| crystal | symmetry | theory | electronic specific heat coefficient C_el/T [mJ/(mol K²)] |
|---|---|---|---|
| HfRu2Si2 | I4/mmm | PBEsol+DMFT | 3.765 |
| Pd5AuIn4 | P4/mmm | PBEsol+DMFT | 8.25 |